Formula  Space group  System  Method  Result
BiBaO2Cl  Cmcm  for T = 300 K  r2SCAN  cutoff frequency for 50% of the phonon heat transport in 100 nm grains 55 cm-1; cutoff frequency for 90% of the phonon heat transport in 100 nm grains 341 cm-1
Au2Sr5O8  I4/mmm  for T = 300 K  r2SCAN  cutoff frequency for 50% of the phonon heat transport in 100 nm grains 69 cm-1; cutoff frequency for 90% of the phonon heat transport in 100 nm grains 289 cm-1
Ga2BiSe4  P4/nnc  for T = 300 K  r²SCAN+rVV10  cutoff frequency for 50% of the phonon heat transport in 100 nm grains 39 cm-1; cutoff frequency for 90% of the phonon heat transport in 100 nm grains 153 cm-1
BaB2S6  Cmce  for T = 600 K  r2SCAN  cutoff frequency for 50% of the phonon heat transport in 100 nm grains 69 cm-1; cutoff frequency for 90% of the phonon heat transport in 100 nm grains 298 cm-1
ZnCdSeS  P3m1  for T = 300 K  r2SCAN  cutoff frequency for 50% of the phonon heat transport in 100 nm grains 57 cm-1; cutoff frequency for 90% of the phonon heat transport in 100 nm grains 110 cm-1
MnCs2Te2  Ibam  for T = 300 K  r²SCAN+rVV10  cutoff frequency for 50% of the phonon heat transport in 100 nm grains 25 cm-1; cutoff frequency for 90% of the phonon heat transport in 100 nm grains 65 cm-1
SnSc2MgO6  R3  for T = 300 K  r2SCAN  cutoff frequency for 50% of the phonon heat transport in 100 nm grains 98 cm-1; cutoff frequency for 90% of the phonon heat transport in 100 nm grains 261 cm-1
Cs2Y2PaSe6  C2/m  at 300 K  r²SCAN+rVV10  cutoff frequency for 50% of the phonon heat transport in 100 nm grains 44 cm-1; cutoff frequency for 90% of the phonon heat transport in 100 nm grains 164 cm-1
Cd4TeSe3  R3m  for T = 300 K  r²SCAN+rVV10  cutoff frequency for 50% of the phonon heat transport in 100 nm grains 36 cm-1; cutoff frequency for 90% of the phonon heat transport in 100 nm grains 95 cm-1
Y3K4SbSe8  R-3m  for T = 300 K  r²SCAN+rVV10  cutoff frequency for 50% of the phonon heat transport in 100 nm grains 62 cm-1; cutoff frequency for 90% of the phonon heat transport in 100 nm grains 138 cm-1
Sr3B2Se6  C2/c  for T = 300 K  r²SCAN+rVV10  cutoff frequency for 50% of the phonon heat transport in 100 nm grains 43 cm-1; cutoff frequency for 90% of the phonon heat transport in 100 nm grains 90 cm-1
Zn2OSe  I-42d  for T = 300 K  r2SCAN  cutoff frequency for 50% of the phonon heat transport in 100 nm grains 61 cm-1; cutoff frequency for 90% of the phonon heat transport in 100 nm grains 154 cm-1
CrMg3N4  Pmn21  for T = 300 K  r2SCAN  cutoff frequency for 50% of the phonon heat transport in 100 nm grains 139 cm-1; cutoff frequency for 90% of the phonon heat transport in 100 nm grains 271 cm-1
In2Li2SiS6  Cc  for T = 300 K  r2SCAN  cutoff frequency for 50% of the phonon heat transport in 100 nm grains 39 cm-1; cutoff frequency for 90% of the phonon heat transport in 100 nm grains 92 cm-1
AlFeZnO4  Imma  for T = 300 K  r²SCAN+U  cutoff frequency for 50% of the phonon heat transport in 100 nm grains 109 cm-1; cutoff frequency for 90% of the phonon heat transport in 100 nm grains 284 cm-1
CuAlHfS4  Imma  at 300 K  r2SCAN  cutoff frequency for 50% of the phonon heat transport in 100 nm grains 51 cm-1; cutoff frequency for 90% of the phonon heat transport in 100 nm grains 167 cm-1
kieserite-type MgSeO4·H2O  C2/c  for T = 300 K  r2SCAN  cutoff frequency for 50% of the phonon heat transport in 100 nm grains 75 cm-1
NiGeF6  P-31c  for T = 600 K  r²SCAN+U  cutoff frequency for 50% of the phonon heat transport in 100 nm grains 78 cm-1; cutoff frequency for 90% of the phonon heat transport in 100 nm grains 205 cm-1
AlOCl  Pca21  for T = 300 K  r²SCAN+rVV10  cutoff frequency for 50% of the phonon heat transport in 100 nm grains 261 cm-1; cutoff frequency for 90% of the phonon heat transport in 100 nm grains 426 cm-1
Al3Ca3N5  P-1  for T = 300 K  r2SCAN  cutoff frequency for 50% of the phonon heat transport in 100 nm grains 99 cm-1; cutoff frequency for 90% of the phonon heat transport in 100 nm grains 395 cm-1
ZrO2  Pnma  for T = 300 K  r2SCAN  cutoff frequency for 50% of the phonon heat transport in 100 nm grains 113 cm-1; cutoff frequency for 90% of the phonon heat transport in 100 nm grains 345 cm-1
InTeI  P21/c  for T = 300 K  r²SCAN+rVV10  cutoff frequency for 50% of the phonon heat transport in 100 nm grains 25 cm-1; cutoff frequency for 90% of the phonon heat transport in 100 nm grains 64 cm-1
PbAg2O2  C2/c  for T = 300 K  r2SCAN  cutoff frequency for 50% of the phonon heat transport in 100 nm grains 45 cm-1; cutoff frequency for 90% of the phonon heat transport in 100 nm grains 301 cm-1
SrP  P-62m  at 600 K  r²SCAN+rVV10  cutoff frequency for 50% of the phonon heat transport in 100 nm grains 71 cm-1; cutoff frequency for 90% of the phonon heat transport in 100 nm grains 143 cm-1
RuAlBa2O6  R-3m  for T = 300 K  r2SCAN  cutoff frequency for 50% of the phonon heat transport in 100 nm grains 77 cm-1; cutoff frequency for 90% of the phonon heat transport in 100 nm grains 301 cm-1
WSe2  P-6m2  at 600 K  r²SCAN+rVV10  cutoff frequency for 50% of the phonon heat transport in 100 nm grains 77 cm-1; cutoff frequency for 90% of the phonon heat transport in 100 nm grains 117 cm-1
Au2PdO4  P4/ncc  for T = 300 K  r2SCAN  cutoff frequency for 50% of the phonon heat transport in 100 nm grains 83 cm-1; cutoff frequency for 90% of the phonon heat transport in 100 nm grains 171 cm-1
RbDyS2O8  Pnna  for T = 300 K  r2SCAN  cutoff frequency for 50% of the phonon heat transport in 100 nm grains 51 cm-1; cutoff frequency for 90% of the phonon heat transport in 100 nm grains 143 cm-1
In2CdGeN4  I-42m  for T = 600 K  r2SCAN  cutoff frequency for 50% of the phonon heat transport in 100 nm grains 79 cm-1; cutoff frequency for 90% of the phonon heat transport in 100 nm grains 166 cm-1
Ir2ZnTe4  Fd-3m  for T = 300 K  r²SCAN+rVV10  cutoff frequency for 50% of the phonon heat transport in 100 nm grains 54 cm-1; cutoff frequency for 90% of the phonon heat transport in 100 nm grains 136 cm-1
Co3NiO8  R-3m  for T = 300 K  r²SCAN+U+rVV10  cutoff frequency for 50% of the phonon heat transport in 100 nm grains 178 cm-1; cutoff frequency for 90% of the phonon heat transport in 100 nm grains 364 cm-1
AlSO4F  C2/c  for T = 600 K  r2SCAN  cutoff frequency for 50% of the phonon heat transport in 100 nm grains 146 cm-1; cutoff frequency for 90% of the phonon heat transport in 100 nm grains 469 cm-1